Calculated properties

formula; symmetry; case; method; remark; result
Mn4SiO10; P4_2/mnm; -; r2SCAN+U; -; calculated direct gap Eg^dir 0.84 eV
molybdenite (molybdenum disulphide); P6_3/mmc; -; GW (G0W0 from r2SCAN); -; calculated Eg 1.42 eV
Rb2AgMnS4; Fddd; -; r2SCAN+rVV10; -; net magnetization 0.25 μ_B/atom
SrCoRhAs2; I-4m2; -; DFT-r2SCAN; -; "Néel point 329 K; molecular-field ordering temperature 572 K; width of the magnon spectrum 293 meV; speed of the fastest magnons 79 km/s"
Hg2Ge2AsP3; C2; (2 0 -1) face, top layer half a plane of P, then Hg; DFT-r2SCAN; -; outward displacement of the outermost P atoms relative to the slab centre -0.33 angstrom
Al3GaSc12; P4/mmm; -; DFT-r2SCAN; -; "spontaneous magnetization 0.24 T; spin polarisation at the Fermi level 59 %"
Ho2Co3Ge5; C2/c; -; DFT-r2SCAN; -; "minimum cobalt–germanium bond distance d_min 2.29 angstrom; minimum holmium–germanium bond distance d_min 2.86 angstrom"
InKSe2; I-42d; -; r2SCAN+rVV10; -; net magnetization 0.00 μ_B/atom
Rh0.5Al1.5O3; R-3c; randomly substituted solid solution; DFT-r2SCAN; -; "alloy formation energy relative to the end members 42.3 meV per atom; interaction parameter Ω 0.564 eV per shared site; crystal density 5.13 g/cc; departure of the cell volume from Vegard's law (positive if larger) 0.7 %"
L21 MnRu2Ge; -; -; DFT-r2SCAN; -; "highest phonon frequency ω_max 293 cm⁻¹; phonon band centre 193 cm⁻¹; Debye temperature θD from the average phonon frequency 371 K; largest frequency gap in the phonon band structure 25 cm⁻¹; ZPVE 36.0 meV per atom; isochoric specific heat capacity (298 K) 0.280 kJ/(kg K)"
sinoite (disilicon dinitride oxide); -; fluorine dopant on an oxygen site paired with a phosphorus dopant on a silicon site; DFT-r2SCAN; "some electrons of F_O–P_Si(-4) may be the host's own; F_O–P_Si(-4) may not be converged"; E(−2/−4) - E_VBM 5.23 eV
AlCu2Yb2; Immm; -; DFT-r2SCAN; -; "real part of the dielectric function at 633 nm -14; imaginary dielectric function ε2(633 nm) 16"
Pd2CoNiGe2; P-4m2; -; MACE-MPA-0 (machine-learned potential); -; formation enthalpy -0.39 eV/atom
SnGeTe2; R3m; -; DFT-r2SCAN; -; "shear modulus G 13 GPa; modulus of elasticity in tension 32 GPa"
Ga3Au9Ca2; C222; -; DFT-r2SCAN; -; "optical absorption per unit volume of a small spherical particle in water between 400 and 700 nm 21 μm²/μm³; optical absorption per unit volume of a small spherical particle in water between 700 and 1350 nm 3.3 μm²/μm³"
RhZn3K2F12; C2/m; -; DFT-r2SCAN; -; "spontaneous magnetization 0.039 T; spin polarisation at the Fermi level -65 %"